Formula, Space group, Functional, Remark, Result
triclinic C16H14ClNO3S, "P1, no. 1", r²SCAN+rVV10, -, elastic constant C24 -2.6 GPa; elastic constant C25 0.1 GPa; elastic constant C26 -3.0 GPa; elastic constant C34 -0.6 GPa; elastic constant C35 3.4 GPa; elastic constant C36 -1.6 GPa
orthorhombic Mg5SrZn2, "Immm, no. 71", r2SCAN, -, elastic constant C44 13.2 GPa; elastic constant C55 34.8 GPa; elastic constant C66 37.6 GPa
orthorhombic Al3Ge2Sr3, "Cmcm, no. 63", r2SCAN, -, elastic constant C44 33.5 GPa; elastic constant C55 41.6 GPa; elastic constant C66 30.5 GPa
green phase Gd-211, -, r2SCAN, -, elastic constant C11 230 GPa; elastic constant C12 79.9 GPa; elastic constant C13 88.9 GPa; elastic constant C22 274 GPa; elastic constant C23 69.3 GPa; elastic constant C33 178 GPa
CsSbH2Cl8, P-1, r²SCAN+rVV10, -, elastic constant C44 9.6 GPa; elastic constant C55 5.9 GPa; elastic constant C66 6.0 GPa; elastic constant C14 1.5 GPa; elastic constant C15 1.7 GPa; elastic constant C16 0.7 GPa
orthorhombic CaPdPtSr, "Amm2, no. 38", r2SCAN, -, elastic constant C11 83.8 GPa; elastic constant C12 37.3 GPa; elastic constant C13 48.4 GPa; elastic constant C22 72.0 GPa; elastic constant C23 34.3 GPa; elastic constant C33 87.2 GPa
triclinic C16H20N10O8Zn, "P-1, no. 2", r²SCAN+rVV10, -, elastic constant C11 16.5 GPa; elastic constant C12 11.1 GPa; elastic constant C13 12.1 GPa; elastic constant C22 35.5 GPa; elastic constant C23 17.1 GPa; elastic constant C33 39.7 GPa
orthorhombic Mg3Rh2Zn, "Cmmm, no. 65", r2SCAN, elastically unstable, elastic constant C11 175 GPa; elastic constant C12 32.9 GPa; elastic constant C13 92.7 GPa; elastic constant C22 163 GPa; elastic constant C23 102 GPa; elastic constant C33 125 GPa
monoclinic Ca2O6ScTa, "P2_1/m, no. 11", r2SCAN, -, elastic constant C46 1.8 GPa
orthorhombic CuRu3Zr4, "Pmmm, no. 47", r2SCAN, -, elastic constant C11 308 GPa; elastic constant C12 117 GPa; elastic constant C13 114 GPa; elastic constant C22 264 GPa; elastic constant C23 127 GPa; elastic constant C33 268 GPa
trigonal YF3 (yttrium trifluoride), "P-3c1, no. 165", r2SCAN, -, elastic constant C11 215 GPa; elastic constant C12 104 GPa; elastic constant C13 83.0 GPa; elastic constant C33 265 GPa; elastic constant C44 51.4 GPa; elastic constant C14 -2.8 GPa
Ba2MgS3, Pnma, r²SCAN+rVV10, -, elastic constant C11 73.2 GPa; elastic constant C12 35.7 GPa; elastic constant C13 30.2 GPa; elastic constant C22 87.8 GPa; elastic constant C23 29.0 GPa; elastic constant C33 79.6 GPa
orthorhombic AlNb, "Cmmm, no. 65", r2SCAN, -, elastic constant C11 187 GPa; elastic constant C12 149 GPa; elastic constant C13 127 GPa; elastic constant C22 239 GPa; elastic constant C23 85.3 GPa; elastic constant C33 234 GPa
orthorhombic H4MgRb2, "Pnma, no. 62", r2SCAN, -, elastic constant C11 33.3 GPa; elastic constant C12 7.2 GPa; elastic constant C13 8.0 GPa; elastic constant C22 24.6 GPa; elastic constant C23 6.2 GPa; elastic constant C33 24.8 GPa
monoclinic La4PS2Sn, "P2/m, no. 10", r²SCAN+rVV10, -, elastic constant C11 115 GPa; elastic constant C12 39.1 GPa; elastic constant C13 50.2 GPa; elastic constant C22 116 GPa; elastic constant C23 54.9 GPa; elastic constant C33 108 GPa
monoclinic BaLi2O7P2, "C2/c, no. 15", r2SCAN, -, elastic constant C11 92.6 GPa; elastic constant C12 34.9 GPa; elastic constant C13 43.4 GPa; elastic constant C22 110 GPa; elastic constant C23 41.3 GPa; elastic constant C33 118 GPa